formula  symmetry  theory  result
tetragonal B2CuO4  I-4  r²SCAN+U  volume of the unit cell 114.9 Å³; number of atoms in the cell 14; volume per atom 8.210 Å³
trigonal SSeSn  P3m1  r²SCAN+D3(BJ)  volume of the unit cell (6 atoms) 147.6 Å³; volume per atom 24.60 Å³
tetragonal SSbSc  P4/nmm  LAK  volume of the unit cell (6 atoms) 135.1 Å³; volume per atom 22.51 Å³
KLiMg2P2  P4/nmm  r²SCANh  volume of the unit cell 258.2 Å³; number of formula units Z 2; volume per atom 21.52 Å³